First-principles data

Q: What does DFT (r2SCAN) give for interstitial H in Ca6Ni16Si7 (space group Fm-3m)?
A: The binding energy of one added H atom is 1.41 eV, the volume that one added H atom takes up is -2.2 Å³ and the change of the cell's net moment with one H atom added is -0.83 μB.

Q: What does DFT-PBEsol give for H_i in Pd2SrAs2 (space group I4/mmm)?
A: The binding energy of one added H atom is -0.66 eV, the volume that one added H atom takes up is 3.9 Å³ and the change of the cell's net moment with one H atom added is 0.00 μB.

Task: estimate the DFT (r2SCAN) result for H_i in Ga5CoHf (space group P4/mmm).
Answer: binding energy of one added H atom -0.85 eV, volume that one added H atom takes up 2.6 Å³ and change of the cell's net moment with one H atom added 0.00 μB